First-principles data

At the DFT-r2SCAN level, Zr2TcFe [Fm-3m, #225] shows a magnetic moment of 0.00 μB/atom.
According to r2SCAN with spin–orbit coupling, hole carriers in Mg2PtSi [P6_3/mmc, #194] (remark: The undoped crystal's own electrons and holes change the coefficient by 10 μV/K or more up to 10²¹ per cm³ at 300 K, up to 10²¹ at 600 K and up to 10²¹ at 900 K, and the second set's often at heavier doping and lower temperature too. Those values hang on the overlap, and on giving electrons and holes the same relaxation time) has a Seebeck coefficient at 600 K and a carrier concentration of 1e+18 cm⁻³ of 2 μV/K, a Seebeck coefficient at 600 K and a carrier concentration of 1e+19 cm⁻³ of 2 μV/K, a Seebeck coefficient at 600 K and a carrier concentration of 1e+20 cm⁻³ of 2 μV/K and a Seebeck coefficient at 600 K and a carrier concentration of 1e+21 cm⁻³ of 3 μV/K.
According to DFT-r2SCAN, LiPtIO6 [P-31c, #163] has an average QTAIM charge of Li of 0.93 e, an average QTAIM charge of Pt of 1.67 e, an average QTAIM charge of I of 3.48 e and an average QTAIM charge of O of -1.01 e.
At the r2SCAN+rVV10 shifted to the HSE06 gap level, CsCuHgS2 [P2/c, #13] shows a zero-frequency electronic refractive index of 2.32, a clamped-ion dielectric permittivity ε(∞) of 5.37, a n(589 nm) of 2.47, a long-wavelength refractive-index anisotropy of 0.176, a 589 nm birefringence of 0.229 and an Abbe's number of 9.9.
According to Boltzmann equation in r2SCAN, with Rh's mass set to 25, GdRhTe [F-43m] (temperature: 300, mass of: Rh, mass: 25.0) (remark: without scattering by spins) has a b-axis lattice thermal conductivity at 300 K (BTE, r2SCAN) with the atomic mass of one element changed of 9.42 W m⁻¹ K⁻¹ and a phonon thermal conductivity in the c direction at 300 K from the BTE with r2SCAN force constants and one element assigned a different mass of 9.42 W m⁻¹ K⁻¹.
According to DFT-HSE06, normal spinel magnesium orthostannate has a calculated Eg^dir of 3.83 eV, a calculated Eg^SOC of 3.82 eV, a mass per unit volume of 4.89 g cm⁻³ and a formation energy with respect to competing phases of 40 meV per atom. In experiments on it, the density is 4.74 g/cm³.
According to DFT-r2SCAN, Na2In2ZrS6 [C2/m, #12] has an electron m* (∥ a) of 0.36 m_e and an electron mass parallel to the b-axis of 0.50 m_e.
According to r2SCAN+rVV10, Cs2InBr5 [Pnma] has a mass per unit volume of 4.47 g cm⁻³, a formation energy with respect to competing phases of 11 meV per atom and an energy of cohesion of 3.03 eV atom⁻¹.